Within r²SCAN+rVV10, gold(I) iodide (AuI) (P42/ncm) is found to have an avg. Bader vol. (Au) of 24.1 Å^3 and an avg. Bader vol. (I) of 39.7 Å^3.

a film of TmIn3(111) [Pm-3m] on Ba3P2O8(0001) [R-3m] was studied in r²SCAN+rVV10 (remark: this method failed a lab check: work of separation), where its interface separation energy equals 0.44 J/m2.

Al2Cu3Mg2 (R-3m) was studied in r²SCAN, where its volume-normalized absorption cross section of a small nanosphere in water (400–700 nm) equals 13 μm²/μm³ and its volume-normalized absorption cross section of a small nanosphere in water (700–1350 nm) equals 5.4 μm²/μm³.

Within HSE06, a (1 0 0)-oriented surface of Ag2MgGeS4 (I-4) (8.5 Å film) is found to have a surface electron affinity (EA) of 4.29 eV.